DFT results

## SrAu3 (R-3m)
BEEF-vdW results
volume of the conventional unit cell (hexagonal axes, Z = 3): 304.4 Å³
volume per atom: 25.36 Å³

## BaCa2GaO4F (I4/mcm)
SevenNet-0 (machine-learned potential) results
volume of the conventional unit cell (Z = 4): 511.6 Å³

## Pb3Sn3STe5 (Pmmm)
r2SCAN meta-GGA results
volume of the conventional unit cell: 388.7 Å³
number of formula units Z: 1

## ZrTiO4 (I41/a)
DFT (PBE) results
volume of the conventional unit cell: 265.5 Å³
number of atoms in the cell: 24
volume per atom: 11.06 Å³

## C54 TiSi2
optB88-vdW results
volume of the conventional unit cell (Z = 8): 344.6 Å³

## Ge2Ga2S5 (P-3m1)
DFT-LDA results
volume of the conventional unit cell: 163.9 Å³
number of formula units Z: 1
volume per atom: 18.22 Å³

## LiGa2 (P6/mmm)
DFT (PBE) results
volume of the conventional unit cell: 52.35 Å³
number of atoms in the cell: 3

## LiBa3Cu2Se3F3 (Pmmn)
HSE06 hybrid DFT results
volume of the conventional unit cell: 501.4 Å³
number of formula units Z: 2
volume per atom: 20.89 Å³

## TaPt3Se8 (C2/m)
r2SCAN+D3(BJ) results
volume of the conventional unit cell (Z = 2): 532.0 Å³

## Rh4Co6NiRu (P-1)
HSE12s results
remark: doubtful: the cell isn't fully relaxed
volume of the conventional unit cell (Z = 1): 164.2 Å³
volume per atom: 13.68 Å³

## LuBrI2 (P21/m)
vdW-DF-cx results
remark: doubtful: it relaxed to a cell whose proportions differ from the given one's by over 8%
volume of the conventional unit cell (Z = 2): 267.4 Å³

## orthorhombic InS
PET-OMAD-S (machine-learned potential) results
volume of the conventional unit cell: 184.5 Å³
number of formula units Z: 4
volume per atom: 23.06 Å³

## Pd2AgCd (I4/mmm)
DFT (PBEsol) results
volume of the conventional unit cell (16 atoms): 255.8 Å³
volume per atom: 15.99 Å³

## Fe3Ni2 (P4/mmm)
PET-OMat-S (machine-learned potential) results
volume of the conventional unit cell (10 atoms): 113.2 Å³

## Sr2IrIn6 (P-3m1)
r2SCAN meta-GGA results
volume of the conventional unit cell (Z = 1): 232.7 Å³

## Pt3Cd (Pm-3m)
SCAN results
volume of the conventional unit cell (4 atoms): 62.50 Å³

## rocksalt NpN
DFT-LDA results
volume of the conventional unit cell (8 atoms): 107.7 Å³

## MgCdHgTe3 (Imm2)
r2SCAN meta-GGA results
volume of the conventional unit cell (12 atoms): 418.0 Å³
volume per atom: 34.83 Å³

## YScSe3 (R3c)
r2SCAN+rVV10 results
volume of the conventional unit cell (hexagonal axes): 783.0 Å³
number of atoms in the cell: 30

## Zr2GaC MAX phase
DFT (PBEsol) results
volume of the conventional unit cell (8 atoms): 132.9 Å³

## SnBrI (C2/m)
r2SCAN+rVV10 results
volume of the conventional unit cell (12 atoms): 449.0 Å³

## hexagonal Pd2Ge (P-62m)
SevenNet-l3i5 (machine-learned potential) results
volume of the conventional unit cell (9 atoms): 139.6 Å³

## Al2NP (Pmc21)
DFT (PBEsol) results
volume of the conventional unit cell: 117.8 Å³
number of atoms in the cell: 8

## HfZrCN (R3m)
r2SCAN meta-GGA results
volume of the conventional unit cell (hexagonal axes): 147.8 Å³
number of atoms in the cell: 12
volume per atom: 12.32 Å³